Simulation summary

- BeCoTa4 (#97), (111)-oriented surface, NM calculation: r2SCAN workfunction 4.21 eV
- Ta3Nb4Mn (P4/mmm), (110) surface, 9.1 Å film: r2SCAN (remark: doubtful: the cells may be in different spin or electronic states, so their differences needn't come from the stated change) workfunction 4.59 eV
- Gd2Re3B6 (C2/c), (001) surface, ending in Gd over B: r2SCAN workfunction 2.74 eV
- Zn3Mg4 (#176), (0001)-oriented surface, slab thickness = 4.6 Å: optPBE-vdW (remark: doubtful) workfunction 4.00 eV
- RhMg5 (#12), (001)-oriented surface, outermost layer Mg, subsurface Mg and Mg: r2SCAN workfunction 3.69 eV
- Ag3Rh2Mg4 (#164), (10-10)-oriented surface, slab thickness = 15.4 Å: mBEEF workfunction 4.01 eV
- Ba3O2Cl (#164), (10-11)-oriented surface: r2SCAN workfunction 2.59 eV
- Rh7Cr3 (#12), (100)-oriented surface, slab thickness = 13.2 Å: r2SCAN (remark: not the ground state; doubtful) workfunction 4.27 eV
- Mg3Nd5Ca (#193), (30-34)-oriented surface: r2SCAN workfunction 3.07 eV
- Hf3TaN (Pm-3m), (111) surface, ending in half a plane of N over Hf3Ta: r2SCAN workfunction 4.49 eV
- half-Heusler TiRhSb (F-43m), (100) surface, ending in TiSb over Rh: r2SCAN workfunction 3.71 eV
- OsScHo (#189), (10-10)-oriented surface: r2SCAN workfunction 2.96 eV
- rock-salt rhodium monohydride, (111)-oriented surface, outermost layer half a plane of H, subsurface Rh: r2SCAN workfunction 5.27 eV
- AlZn2Pt5 (#55), (100)-oriented surface, slab thickness = 8.1 Å: PBEsol workfunction 4.94 eV
- NbZr2Si2 (#127), (201)-oriented surface: r2SCAN workfunction 4.14 eV
- V2P5O16 (#13), (001)-oriented surface, outermost layer O, subsurface PO: r2SCAN workfunction 7.43 eV
- AuNd2P2O (#12), (20-1)-oriented surface, outermost layer P, subsurface Au: r2SCAN workfunction 4.80 eV
- Hf2ZrNi9 (P63/mmc), (0001) surface, no spin: r2SCAN workfunction 4.76 eV
- IrSr3LiO6 (#15), (001)-oriented surface, outermost layer O, subsurface LiSr: r2SCAN workfunction 3.47 eV
- AlFe5B2 (#140), (114)-oriented surface: r2SCAN workfunction 4.32 eV
- Pt4Co3Fe2 (#12), (001)-oriented surface, slab thickness = 22.5 Å: EV93 workfunction 3.85 eV
- Cr2Ti3Ge3 (#193), (10-10)-oriented surface, NM calculation: r2SCAN+rVV10 workfunction 4.98 eV
- ZnTi4N2 (#63), (001)-oriented surface, outermost layer TiZn, subsurface Ti: r2SCAN workfunction 4.16 eV
- Ga4Ag5 (#139), (110)-oriented surface, slab thickness = 21.0 Å: GAM (remark: doubtful: the cells may differ in a second way, such as a distortion that only some of them made, so their differences needn't come from the stated change) workfunction 4.14 eV
- Nb2TaC2 (#166), (11-20)-oriented surface, slab thickness = 7.8 Å: PBEsol workfunction 3.57 eV
- B2 MgLa (#221), (110)-oriented surface, outermost layer MgLa, subsurface MgLa: r2SCAN workfunction 3.13 eV
- Cs3Au7 (Cmmm), (010) surface: r2SCAN+rVV10 workfunction 3.30 eV
- CoCuSe2 (#111), (100)-oriented surface: r2SCAN workfunction 4.51 eV
- Al2CuSe4 (#121), (101)-oriented surface, slab thickness = 4.8 Å: HSE06 workfunction 6.40 eV
- ZnCu2Y2 (#71), (013)-oriented surface: PBEsol workfunction 3.35 eV
- Al3Cu2IrY3 (#189), (0001)-oriented surface, outermost layer Y3Ir, subsurface Cu2Al3: r2SCAN workfunction 3.42 eV
- Mg4ZnGa, (110) film, about 12 Å thick, with In for the outermost Ga: PBEsol workfunction 3.88 eV